Crystal; Space group; Functional; Remark; Result
rhombohedral F12 Mg3 Np1 Rb2; R-3m, rhombohedral; r²SCAN+U; -; magnetic moment 3.00 μB/formula unit
LuNi5; P6/mmm; SCAN; -; total magnetic moment 1.96 μB/formula unit
monoclinic B2 Bi1 Ga1 O6; C2, monoclinic; DFT-HSE06; -; magnetic moment per formula unit 0.00 μB
Sc5Si3; P63/mcm; DFT-r2SCAN; -; net moment 0.00 μB/formula unit
cubic Cs1 H3 Mo1; Pm-3m, cubic; LAK; another spin order may be lower; magnetic moment 4.00 μB per formula unit
Cu2WS4; P-42c; r²SCAN+rVV10; -; magnetic moment 0.00 μB per formula unit
triclinic Cu1 F6 Pu1; P-1, triclinic; r²SCAN+U; -; net magnetic moment 0.00 μB per formula unit
Tl3Cr2Cl9; P63/mmc; r²SCAN+U+rVV10; -; total magnetic moment per formula unit 0.00 μB
Mg7Be16Sb2Te23; P1; HSEsol; -; magnetic moment 0.00 μB/formula unit
triclinic Br6 Li2 Na1 Ti1; P1, triclinic; r²SCAN+U+rVV10; -; total magnetic moment 1.0 μB per formula unit
Ni7Pd2; P-62m; DFT-HSE06; "doubtful: the cell isn't fully relaxed; another spin order may be lower"; total magnetic moment 6.97 μB per formula unit
α-MnSe; -; WC; not the ground state; magnetic moment per formula unit 4.31 μB